{"formula": "InS3Sm", "sg": "#11", "xc": "r2SCAN meta-GGA", "electron-phonon coupling strength calculated with r2SCAN for 0.1 added electrons per atom": 1.00, "ω_log (r2SCAN, electron doping of 0.1 e/atom) [meV]": 14.3, "superconducting critical temperature Tc at an electron doping of 0.1 per atom (anisotropic theory, r2SCAN) [K]": 12.6, "r2SCAN superconducting Tc for n-type doping of 0.1 electrons/atom [K]": 11.6}